Calculated properties

NiGa in P6/mmm by r²SCAN => conventional cell volume (6 atoms) 83.22 Å³
Ti2MoWCN in Imm2 by optB88-vdW => conventional cell volume 152.0 Å³, number of atoms in the cell 12
Mg4IrCu in I422 by MS-B86bl => conventional cell volume (Z = 2) 219.2 Å³
Sc3AlCrN5 in P3m1 by r²SCAN => conventional cell volume (10 atoms) 108.1 Å³
Ti(TeO3)2 in P21/c by r²SCAN => conventional cell volume 275.9 Å³, number of formula units Z 2
TiCoNiSi6 in P3m1 by GGA-PBEsol => conventional cell volume (9 atoms) 124.7 Å³
Zn2OS in Pmmn by DFT-LDA => conventional cell volume (Z = 2) 102.9 Å³
YMn3Ga9 in C2/m by SevenNet-0 (machine-learned potential) => conventional cell volume 415.0 Å³, number of formula units Z 2, volume per atom 15.96 Å³